Computed values

Formula; Symmetry; Theory; Result
NbPt2Cu intermetallic; Pmmm, No. 47; PET-OMat-S (machine-learned potential); formation energy -0.48 eV per atom
Hf4AuZn intermetallic; Cmmm, No. 65; MACE-MPA-0 (machine-learned potential); min. optical phonon freq. at Γ (imag. as negative) 55.97 cm-1